Calculations on CeCuSn (P6_3/mmc, no. 194) with DFT (PBEsol) yield a unit cell volume of 133.6 Å³ and a number of formula units Z of 2. Calculations on TiTeS (P-3m1, no. 164) with vdW-DF3-opt2 yield a unit cell volume of 132.4 Å³ and a number of atoms in the cell of 6. Calculations on BaCu2Se2 (I4/mcm, no. 140) with r2SCAN+rVV10 yield a unit cell volume of 486.8 Å³ and a number of atoms in the cell of 20. With MACE-MPA-0 (machine-learned potential), we obtain for In2O3 (Pbcn, no. 60) a unit cell volume of 256.2 Å³ and a number of formula units Z of 4. With r2SCAN+rVV10, we obtain for Ca2CdSe3 (Cc, no. 9) a unit cell volume (24 atoms) of 781.7 Å³. Calculations on TiNb2TaCo4Si4 (Pmm2, no. 25) with hybrid DFT (HSE06) yield a unit cell volume of 158.1 Å³, a number of formula units Z of 1 and a volume per atom of 13.18 Å³. With DFT (r2SCAN), we obtain for Y12In3Al (P4/mmm, no. 123) a unit cell volume of 458.4 Å³, a number of formula units Z of 1 and a volume per atom of 28.65 Å³. Calculations on Ag2Se (Pn-3m) with rSCAN yield a unit cell volume (Z = 2) of 180.1 Å³ and a volume per atom of 30.01 Å³. Calculations on ordered Pd2Ge0.5Si0.5 (C2/m, no. 12) with MACE-MPA-0 (machine-learned potential) (remark: doubtful) yield a unit cell volume of 195.4 Å³ and a number of atoms in the cell of 12. With PET-OMat-S+D3(BJ) (machine-learned potential), we obtain for In4Al2P3As3 (Cm, no. 8) a unit cell volume (24 atoms) of 600.2 Å³. With rVV10, we obtain for AlB3As4 (Amm2) a unit cell volume (32 atoms) of 670.0 Å³ and a volume per atom of 20.94 Å³. With DFT (r2SCAN), we obtain for tangeite CaCuVO4(OH) a unit cell volume of 399.2 Å³ and a number of formula units Z of 4. With DFT (r2SCAN), we obtain for Fe6Ni7Al14 (R-3, no. 148) a unit cell volume (hexagonal axes, 81 atoms) of 981.7 Å³ and a volume per atom of 12.12 Å³. Calculations on Ba3Mn2O8 (R-3m, no. 166) with DFT (r2SCAN) yield a unit cell volume (hexagonal axes) of 607.2 Å³ and a number of formula units Z of 3. With DFT (r2SCAN), we obtain for V4CrN5 (I4/m) a unit cell volume (Z = 2) of 175.1 Å³ and a volume per atom of 8.757 Å³. With PBE0, we obtain for HgCd5S3Se3 (P3m1, no. 156) a unit cell volume (12 atoms) of 327.0 Å³. Calculations on Sn3AsTe2 (I4/mmm, no. 139) with DFT (PBEsol) yield a unit cell volume (Z = 2) of 339.6 Å³. With r2SCAN+SOC, we obtain for Nb3Cu2 (I4/mmm, no. 139) a unit cell volume of 156.5 Å³ and a number of formula units Z of 2. With r2SCAN-L, we obtain for Co2RhAl (P4/mmm, no. 123) a unit cell volume of 49.76 Å³, a number of atoms in the cell of 4 and a volume per atom of 12.44 Å³. With DFT (r2SCAN), we obtain for RbAl(SO4)2 (P-3, no. 147) a unit cell volume (12 atoms) of 162.8 Å³. Calculations on TiRhPtSn (I-4m2, no. 119) with DFT (r2SCAN) yield a unit cell volume of 128.2 Å³, a number of atoms in the cell of 8 and a volume per atom of 16.02 Å³. With SevenNet-0 (machine-learned potential), we obtain for PtZrP2 (P4/nmm) a unit cell volume (Z = 2) of 132.0 Å³. Calculations on CuIr3 (Cmmm, no. 65) with SevenNet-l3i5 (machine-learned potential) yield a unit cell volume (8 atoms) of 112.0 Å³ and a volume per atom of 14.00 Å³. Calculations on HfNbWC2 (R3m, no. 160) with SevenNet-0 (machine-learned potential) yield a unit cell volume (hexagonal axes, Z = 3) of 200.7 Å³. With DFT (r2SCAN), we obtain for NiCu3 (Cmmm, no. 65) a unit cell volume of 89.60 Å³ and a number of atoms in the cell of 8. Calculations on TiTaB2 (Pmmm, no. 47) with DFT (r2SCAN) yield a unit cell volume of 87.76 Å³, a number of atoms in the cell of 8 and a volume per atom of 10.97 Å³. Calculations on Ni2CdZn2Se5 (I-4m2, no. 119) with DFT (PBEsol) yield a unit cell volume of 431.1 Å³, a number of formula units Z of 2 and a volume per atom of 21.55 Å³. Calculations on Nb4CoAs (P4/mcc) with DFT (r2SCAN) yield a unit cell volume of 195.8 Å³ and a number of atoms in the cell of 12. Calculations on Ba4Rh2AgAuN2 (I4/mmm, no. 139) with DFT (PBEsol) yield a unit cell volume (20 atoms) of 482.7 Å³. With PET-OMAD-S (machine-learned potential), we obtain for Na2Zn3Te4 (P-43m, no. 215) a unit cell volume (9 atoms) of 266.1 Å³. With DFT (PBEsol), we obtain for InB4P4Sb (I-4, no. 82) a unit cell volume (Z = 2) of 296.4 Å³. With DFT (PBEsol), we obtain for WO3 (Pm-3m, no. 221) a unit cell volume of 55.21 Å³, a number of formula units Z of 1 and a volume per atom of 13.80 Å³.